KPO3 in Pnma, orthorhombic / r2SCAN meta-GGA / volume of the unit cell (20 atoms) 322.8 Å³ / volume per atom 16.14 Å³
monoclinic GaTe in C2/m / rVV10 / volume of the conventional unit cell (24 atoms) 752.6 Å³
TaGe in F-43m / r2SCAN meta-GGA / cell volume 196.9 Å³ / number of atoms in the cell 8
wurtzite CdTe in P63mc, hexagonal / r2SCAN meta-GGA / unit cell volume 141.1 Å³ / number of formula units Z 2
RuInAs2 in Pmn21 / r2SCAN+rVV10 / cell volume (Z = 2) 154.3 Å³
CoPt3SiGe3 in Pm / DFT (PBEsol) / cell volume V 119.5 Å³ / number of formula units Z 1
tungsten osmium carbide (W3OsC3) in P3m1, trigonal / r2SCAN+rVV10 / volume of the unit cell 153.0 Å³ / number of atoms in the cell 14
Li2BC3 in P6/mmm / DFT (PBE) / cell volume (Z = 2) 86.28 Å³ / volume per atom 7.190 Å³
Mn3FeGe2F12 in C2, monoclinic / DFT (PBEsol) / cell volume V 494.4 Å³ / number of formula units Z 2
Li3Hg2In3SeS7 in P1, triclinic / r2SCAN meta-GGA / cell volume (16 atoms) 384.1 Å³
ordered MnSe0.5Te0.5 in Pmmn, orthorhombic / DFT (PBEsol) (remark: not the ground state) / conventional cell volume 159.4 Å³ / number of atoms in the cell 8
Li-Ru-Ga compound LiRuGa2 in Fm-3m, cubic / rev-vdW-DF2 / unit-cell volume (Z = 4) 220.0 Å³ / volume per atom 13.75 Å³
NaZrON in Pmmn, orthorhombic / r2SCAN+rVV10 / unit-cell volume (Z = 2) 98.32 Å³
Cs3YAs2 in Ibam / r2SCAN meta-GGA / unit cell volume 1050 Å³ / number of atoms in the cell 24
lanthanum iron boride (LaFe2B6) in Immm, orthorhombic / r2SCAN meta-GGA / cell volume V 169.7 Å³ / number of atoms in the cell 18
TiSiC2 in P3m1, trigonal / DFT (PBEsol) / cell volume (Z = 1) 46.11 Å³
ordered Ba0.5Ca0.5Ni2Ge in P-6m2, hexagonal / r2SCAN meta-GGA / unit-cell volume 151.7 Å³ / number of atoms in the cell 8
ordered Cu2ZnSiSe2.5S1.5 in P1, triclinic / DFT (PBEsol) / unit-cell volume 311.6 Å³ / number of atoms in the cell 16
Mg2RhZn3 in R-3m / r2SCAN+rVV10 / cell volume (hexagonal axes, 18 atoms) 278.6 Å³
Sr-Ga-Al compound SrGa2Al2 in Imm2, orthorhombic / DFT (PBE) / unit cell volume 219.5 Å³ / number of formula units Z 2
AgAuTe in Fddd / PBE+D3(BJ) / unit cell volume (48 atoms) 1258 Å³ / volume per atom 26.21 Å³
PtGeTe in P213 / r2SCAN+rVV10 / conventional cell volume 246.6 Å³ / number of formula units Z 4 / volume per atom 20.55 Å³
tantalum cobalt silicide (TaCoSi) in P4/nmm, tetragonal / r2SCAN meta-GGA / conventional cell volume (Z = 2) 91.70 Å³
Ti-Au compound TiAu2 in I4/mmm, tetragonal / HSE06 hybrid DFT / unit cell volume 101.8 Å³ / number of formula units Z 2